- Mg2YPd4Sn (R-3m): rMS-RPBEl DOS within ~0.4 eV of EF 0.332 states/eV per atom
- W2Rh9Zn (P4/mmm), Pd substituting for Rh (site 4 of 4), 11.1% Pd: r2SCAN DOS within ~0.4 eV of EF 0.722 states/eV per atom
- CdPt2Y2 (C2/m, #12): optB86b-vdW DOS within ~0.4 eV of EF 0.622 states/eV per atom
- In5Ge (P2/m): r2SCAN+D3(BJ) DOS within ~0.4 eV of EF 0.424 states/eV per atom
- SrCaIr3Rh (R-3m): r2SCAN DOS within ~0.4 eV of EF 0.899 states/eV per atom
- Sn4Ge7Si (P3m1, #156): HSE06 DOS within ~0.4 eV of EF 0.101 states/eV per atom
- CuLaO3 (R-3c, #167), La-site Mg, 12.5% Mg doping: r2SCAN+SOC (remark: doubtful) DOS within ~0.4 eV of EF 0.239 states/eV per atom
- Rh2CaP2 (I4/mmm, #139), P-site As, 25% As doping: HSE06 DOS within ~0.4 eV of EF 0.400 states/eV per atom
- Ta5Si3 (Fmmm, #69), Si-site Zn (9-fold site), 1/12 substitution: r2SCAN+rVV10 DOS within ~0.4 eV of EF 0.279 states/eV per atom
- AgFrF5 (C2/m, #12), neutral Cu in an interstitial position, periodic cell with 28 atoms: HISS DOS within ~0.4 eV of EF 0.122 states/eV per atom
- CoRhScSi2 (C2, #5): r2SCAN-L DOS within ~0.4 eV of EF 0.514 states/eV per atom
- SnZr2 (P4/nmm, #129), Sn-site Bi, 1/8 substitution: BEEF-vdW DOS within ~0.4 eV of EF 0.823 states/eV per atom
- IrZn15 (P-6m2), Ag substituting for Zn (site 1 of 5), 1 in 45: HSE06 DOS within ~0.4 eV of EF 0.205 states/eV per atom
- Ag3AuY2 (P4mm, #99), Y-site Ca (next to 6 Ag and 4 Au), 1/8 substitution: AM05 DOS within ~0.4 eV of EF 0.382 states/eV per atom
- Co5Ni3Si4 (Pm): HSE06 DOS within ~0.4 eV of EF 0.372 states/eV per atom
- CrAu5 (Cmmm), -0.75% biaxial strain in the (001) plane: HSE06 DOS within ~0.4 eV of EF 0.217 states/eV per atom, maximum local spin moment 4.119 μ_B
- GaPtTi (P63/mmc, #194): PBEsol DOS within ~0.4 eV of EF 0.649 states/eV per atom
- Ga6Co5 (Immm, #71): PBEsol DOS within ~0.4 eV of EF 0.534 states/eV per atom, Voigt–Reuss–Hill shear modulus 86.54 GPa, aggregate Young's modulus Y (VRH) 223.4 GPa, Voigt-Reuss-Hill Poisson ratio ν_VRH 0.291, longitudinal sound speed in the polycrystalline material 5.763 km s⁻¹, transverse elastic wave velocity in the polycrystal 3.130 km s⁻¹
- Ga2ZnY (P4/mmm, #123), neutral antisite Zn on the Ga sublattice, periodic cell with 32 atoms: HSE06 DOS within ~0.4 eV of EF 0.296 states/eV per atom
- Ag2CuSn9 (C2/m): WC DOS within ~0.4 eV of EF 0.449 states/eV per atom
- NbW2TiSe8 (P-6m2, #187): r2SCAN+rVV10 DOS within ~0.4 eV of EF 0.326 states/eV per atom
- Sc6Se5S (C2/m, #12), neutral interstitial S, periodic cell with 36 atoms: MS-B86bl DOS within ~0.4 eV of EF 0.405 states/eV per atom
- Ni3CaO4 (Pm-3n, #223), O-site S, 1/16 substitution: MS-B86bl DOS within ~0.4 eV of EF 0.312 states/eV per atom
- Sc2IrCrO8 (Cmmm), neutral O vacancy (next to 1 Ir and 2 Sc), 24-atom cell: mBEEF DOS within ~0.4 eV of EF 0.467 states/eV per atom, degree of spin polarisation around EF 20.29 %, net spin magnetic moment per cell 4.492 μ_B, maximum local spin moment 2.302 μ_B